formula & space group & method & result \\
\hline
cesium sodium silver chloride (CsNaAg$_2$Cl$_4$) & I222 & r2SCAN+rVV10 & electron effective mass along the a axis 0.52 m₀; b-axis electron effective mass 0.58 m₀; conduction-band effective mass along c 0.91 m₀ \\
thallium tantalum chloride (TlTaCl$_6$) & C2/c & r2SCAN+rVV10 & electron effective mass m$_e$* at 6° to [10−1] 0.88 m₀; electron effective mass m$_e$* at 6° to [101] 2.5 m₀; b-axis electron effective mass 3.7 m₀ \\
LiMnAs2O7 & P1 & r2SCAN+U & electron effective mass m$_e$* at 2° to [110] 0.51 m₀; electron effective mass m$_e$* at 7° to [1−10] 6.4 m₀ \\
ordered TlI$_{0.5}$Br$_{0.5}$ & P4/mmm & r2SCAN+rVV10 & in-plane (ab) electron effective mass 0.36 m₀; conduction-band effective mass along c 0.32 m₀ \\
silicon ditelluride & I-42d & r2SCAN+rVV10 & in-plane (ab) electron effective mass 0.55 m₀; conduction-band effective mass along c 0.43 m₀ \\
C10H16CoN2O4S4 & P21/c & r2SCAN+rVV10 & electron effective mass along the a axis 8.6 m₀ \\
CaBi(BF$_4$)F$_6$ & P2$_1$/c & r²SCAN & b-axis electron effective mass 1.7 m₀; electron effective mass in a direction tilted 4 degrees from the perpendicular to the ab plane 1.7 m₀; m$_e$* at 4° from a 2.0 m₀ \\
ZrSe2 & P63/mmc & r2SCAN+rVV10 & in-plane (ab) electron effective mass 1.6 m₀; conduction-band effective mass along c 5.7 m₀ \\
barium iron selenide (BaFe$_2$Se$_3$) & Pmc2$_1$ & r2SCAN+rVV10 & conduction-band effective mass along c 15 m₀; electron effective mass along the a axis 29 m₀; b-axis electron effective mass 44 m₀ \\
KNaAl$_2$O(AsO$_4$)$_2$ & Pnma & r²SCAN & b-axis electron effective mass 0.44 m₀; electron effective mass along the a axis 0.49 m₀; conduction-band effective mass along c 0.56 m₀ \\
yttrium aluminum selenide (YAlSe$_3$) & Pm & r2SCAN+rVV10 & b-axis electron effective mass 0.27 m₀; effective mass m$_n$* for electrons 8° away from the c axis 0.96 m₀; electron effective mass at 8° from the normal to the bc plane 1.6 m₀ \\
HoErO$_2$S & P3m1 & r²SCAN & in-plane (ab) electron effective mass 0.62 m₀; conduction-band effective mass along c 0.82 m₀ \\